1. HfZrTaTe6 (Cm): HSE06+D3(BJ) conventional cell volume (Z = 2) 491.3 Å³, volume per atom 27.30 Å³
2. TiAl3-type Pd3In (I4/mmm): DFT (PBE) conventional cell volume (Z = 2) 131.7 Å³